SnSrP in P4/nmm by HSE06 → frequency of the lowest Γ-point optical mode (negative values denote imaginary frequencies) 53.96 cm^-1
Pb2SiGe2 in R3m by PET-OMat-S (machine-learned potential) → frequency of the lowest Γ-point optical mode (negative values denote imaginary frequencies) 14.14 cm^-1
delafossite CoPdO2 in R-3m, ε_biax = +0.8% in the (10-10) plane by r²SCAN → frequency of the lowest Γ-point optical mode (negative values denote imaginary frequencies) 160.2 cm^-1
Hg2Rh3Sb in P-3m1 by SevenNet-l3i5 (machine-learned potential) → frequency of the lowest Γ-point optical mode (negative values denote imaginary frequencies) 34.64 cm^-1